Calculated properties

Y₂Cu₂O₂SeS [P4mm] by r2SCAN -> strongest infrared line 381 cm-1, strongest infrared line's intensity 2634 km/mol, total infrared intensity 5244 km/mol, highest polar longitudinal frequency 590 cm-1
proustite Ag₃AsS₃ by r2SCAN -> strongest infrared line 322 cm-1, strongest infrared line's intensity 448 km/mol, total infrared intensity 1081 km/mol, highest polar longitudinal frequency 361 cm-1
α-Zn₂V₂O₇ by r2SCAN -> strongest infrared line 685 cm-1, strongest infrared line's intensity 3597 km/mol, total infrared intensity 11059 km/mol, highest polar longitudinal frequency 997 cm-1
InGaP₂S₈ [P222] by r2SCAN+rVV10 and r2SCAN -> strongest infrared line 378 cm-1, strongest infrared line's intensity 622 km/mol, total infrared intensity 3379 km/mol, highest polar longitudinal frequency 582 cm-1
AgRhF4 [C2/c] by r2SCAN -> strongest infrared line 478 cm-1, strongest infrared line's intensity 308 km/mol, total infrared intensity 1168 km/mol, highest polar longitudinal frequency 582 cm-1
ThO₂ [Fm3̄m] by r2SCAN -> strongest infrared line 270 cm-1, strongest infrared line's intensity 3048 km/mol, total infrared intensity 3048 km/mol, highest polar longitudinal frequency 576 cm-1; vs observed: zone-centre LO phonon = 568 cm⁻¹ (fluorite)
SrCuInS₃ [P2₁/m] by r2SCAN -> strongest infrared line 189 cm-1, strongest infrared line's intensity 551 km/mol, total infrared intensity 2120 km/mol, highest polar longitudinal frequency 305 cm-1
Li₂C₂ [Immm] by r2SCAN -> strongest infrared line 366 cm-1, strongest infrared line's intensity 416 km/mol, total infrared intensity 1184 km/mol, highest polar longitudinal frequency 542 cm-1
cubic SrF₂ by r2SCAN -> strongest infrared line 221 cm-1, strongest infrared line's intensity 632 km/mol, total infrared intensity 632 km/mol, highest polar longitudinal frequency 388 cm-1; vs observed: zone-centre LO phonon = 389 cm⁻¹
Pb₃O₂Br₂ [Pnma] by r2SCAN+rVV10 and r2SCAN -> strongest infrared line 354 cm-1, strongest infrared line's intensity 1130 km/mol, total infrared intensity 3549 km/mol, highest polar longitudinal frequency 496 cm-1
NaCuF₃ [P2₁/c] by r2SCAN and HSE06 -> strongest infrared line 463 cm-1, strongest infrared line's intensity 155 km/mol, total infrared intensity 951 km/mol, highest polar longitudinal frequency 585 cm-1
Na₃CoO₃ [P1̄] by r2SCAN+U and HSE06 -> strongest infrared line 617 cm-1, strongest infrared line's intensity 766 km/mol, total infrared intensity 2566 km/mol, highest polar longitudinal frequency 736 cm-1
CdZnSe₂ [R3m] by r2SCAN+rVV10 and r2SCAN -> strongest infrared line 181 cm-1, strongest infrared line's intensity 444 km/mol, total infrared intensity 671 km/mol, highest polar longitudinal frequency 240 cm-1
Li₂Mg₂Si₄O₁₁ [P1̄] by r2SCAN -> strongest infrared line 987 cm-1, strongest infrared line's intensity 1503 km/mol, total infrared intensity 12527 km/mol, highest polar longitudinal frequency 1176 cm-1
ScGa₂AlO₆ [C2/c] by r2SCAN -> strongest infrared line 606 cm-1, strongest infrared line's intensity 1322 km/mol, total infrared intensity 7829 km/mol, highest polar longitudinal frequency 816 cm-1